Simulation summary

strontium palladium germanide SrPdGe3 (space group Fmm2, No. 42) by DFT-LDA → volume of the conventional unit cell 392.9 Å³, number of formula units Z 4
Sn2GeSiO8 (space group I-4, No. 82) by GGA-PBEsol → cell volume (24 atoms) 242.1 Å³, volume per atom 10.09 Å³
KAg2PS4 (space group I-42m, No. 121) by PET-MAD-S 1.6 (machine-learned potential) → unit cell volume (16 atoms) 362.4 Å³
potassium palladium oxide K2PdO3 (space group C2/m, No. 12) by GGA-PBEsol → conventional cell volume 332.3 Å³, number of formula units Z 4
lanthanum tungsten nitride LaWN2 (space group C2/m, No. 12) by r2SCAN meta-GGA → volume of the conventional unit cell 115.4 Å³, number of atoms in the cell 8
erbium rhodium silicide ErRh3Si2 (space group Imma, No. 74) by r2SCAN meta-GGA → volume of the conventional unit cell (Z = 4) 373.2 Å³, volume per atom 15.55 Å³
ThSbSe (space group P4/nmm, No. 129) by r2SCAN+rVV10 → unit cell volume 160.1 Å³, number of formula units Z 2, volume per atom 26.69 Å³
BiSCl (space group P3m1, No. 156) by rVV10 → unit cell volume 85.28 Å³, number of atoms in the cell 3
zinc-blende ZnSe by GGA-PBE → unit cell volume (8 atoms) 187.9 Å³
Ru-Al compound RuAl2 (space group I4/mmm, No. 139) by GGA-PBEsol → unit cell volume (6 atoms) 82.09 Å³
yttrium osmium iridium boride YOsIrB2 (space group Fdd2, No. 43) by r2SCAN meta-GGA → cell volume 583.6 Å³, number of atoms in the cell 40, volume per atom 14.59 Å³
sodium iron oxide Na2FeO4 (space group Cmcm, No. 63) by GGA-PBE → unit cell volume (Z = 4) 397.9 Å³
LiPr2AgO2Se2 (space group P-4m2, No. 115) by r2SCAN meta-GGA → cell volume 154.2 Å³, number of formula units Z 1, volume per atom 19.28 Å³
TlGaF4 (space group I-4m2) by PET-MAD-S 1.6 (machine-learned potential) → unit-cell volume 206.3 Å³, number of formula units Z 2
aluminum indium selenide AlInSe2 (space group P1, No. 1) by PET-OMat-S+D3(BJ) (machine-learned potential) → volume of the conventional unit cell 101.2 Å³, number of formula units Z 1, volume per atom 25.30 Å³
lithium nickel titanium oxide Li4Ni3Ti5O16 (space group P1, No. 1) by r2SCAN+U+rVV10 → unit cell volume (Z = 1) 284.8 Å³